First-principles data

1. Ag2CuPO4 (P1): the study of doping limits (r2SCAN, against HSE06's band edges) n-type Fermi-level limit below E_C 0.60 eV